DFT results

Compound & Symmetry & Case & Theory & Result \\
\hline
NiCuP & P4/nmm & - & r²SCAN & shear modulus 35.0 GPa; elastic modulus (E) 97.7 GPa; Poisson's coefficient ν 0.40; mass density 7.05 g/cm³; incompressibility K 154 GPa; universal anisotropy index A^U 1.5 \\
MoO$_2$Br$_2$ (molybdenum dibromide dioxide) & Cc, no. 9 & electrons in the conduction band & r2SCAN + spin-orbit coupling & peak τ-scaled power factor σS²/τ at 300 K 8.7 ×10¹⁰ W/(m K² s); peak τ-scaled power factor σS²/τ at 600 K 18 ×10¹⁰ W/(m K² s); peak τ-scaled power factor σS²/τ at 900 K 35 ×10¹⁰ W/(m K² s) \\